| Formula | Space group | Method | B<sub>0</sub> [GPa] | experiment |
|---|---|---|---|---|
| CH<sub>2</sub>ON<sub>4</sub> | P4<sub>1</sub>2<sub>1</sub>2 | r2SCAN+rVV10 | 15 | - |
| As<sub>2</sub>BaZr | P6<sub>3</sub>/mmc | DFT-PBEsol | 69 | - |
| Al<sub>5</sub>Ni<sub>2</sub>Sc | I4/mmm | DFT-r2SCAN | 116 | - |
| Ca2NiCuAs2 | P-6m2 | DFT-r2SCAN | 76 | - |
| KLaCl4 | P4/mmm | DFT-r2SCAN | 31 | - |
| ordered Al<sub>0.6</sub>Ga<sub>0.4</sub>N | I-4m2 | SevenNet-l3i5 (machine-learned potential) | 188 | - |
| AlScSn | Cmcm | DFT-r2SCAN | 76 | - |
| Mg2Si | Fm-3m | PBE0 | 59 | bulk modulus 55 GPa (Voigt average from measured stiffnesses) |